{"compound": "Y7Mg2Co2", "space_group": "Imm2", "method": "r2SCAN", "remark": "With all its spins parallel, the crystal lies 33 meV per spin above this order in r2SCAN, which is far more than in the model. So its spins don't follow the model, and none of these values can be relied on", "mean spins within spheres (Co) [μB]": 1.15}